Computed values

crystal  space group  theory  result
orthorhombic Am$_2$Pd$_2$Zn  Immm  r2SCAN meta-GGA  interband ε$_2$ at 3 eV 8.8; interband ε$_2$ at 5 eV 6.6
Sr2AuGaP  P21/m  r2SCAN+rVV10  interband ε$_2$ at 3 eV 10; interband ε$_2$ at 5 eV 5.9
trigonal BiAlS$_2$  P3m1  r2SCAN+rVV10  interband ε$_2$ at 0.5 eV 0.00; interband ε$_2$ at 0.75 eV 0.00; interband ε$_2$ at 1 eV 0.00; interband ε$_2$ at 1.25 eV 0.00; interband ε$_2$ at 1.5 eV 0.04; interband ε$_2$ at 2 eV 4.7
ScAg8Zn4  I4/mmm  r2SCAN meta-GGA  interband ε$_2$ at 0.5 eV 96; interband ε$_2$ at 0.75 eV 73; interband ε$_2$ at 1 eV 45; interband ε$_2$ at 1.25 eV 27; interband ε$_2$ at 1.5 eV 21; interband ε$_2$ at 2 eV 14
SrCu4Ga6  P-6m2  r2SCAN meta-GGA  interband ε$_2$ at 3 eV 13; interband ε$_2$ at 5 eV 6.3
Ba2MgIn2  C2/m  r2SCAN meta-GGA  interband ε$_2$ at 3 eV 9.8; interband ε$_2$ at 5 eV 3.8
orthorhombic Sc$_2$GaGe  Amm2  r2SCAN meta-GGA  interband ε$_2$ at 0.5 eV 32; interband ε$_2$ at 0.75 eV 31; interband ε$_2$ at 1 eV 17; interband ε$_2$ at 1.25 eV 9.2; interband ε$_2$ at 1.5 eV 15; interband ε$_2$ at 2 eV 12
monoclinic Rb$_5$UO$_5$  C2/m  r2SCAN+U  interband ε$_2$ at 0.5 eV 1.4; interband ε$_2$ at 0.75 eV 0.45; interband ε$_2$ at 1 eV 0.33; interband ε$_2$ at 1.25 eV 0.21; interband ε$_2$ at 1.5 eV 0.23; interband ε$_2$ at 2 eV 0.70